Calculated properties

BaCuScTe2Se (#63)
functional: r2SCAN+rVV10
enthalpy of formation: -1.49 eV per atom

NaZnAs (#187)
functional: PBEsol+D3(BJ)
enthalpy of formation: -0.31 eV per atom